DFT results

Compound	Space group	Functional	net magnetization [Bohr magnetons per atom]
In2CeRbBr6	R3	r2SCAN+U	0.10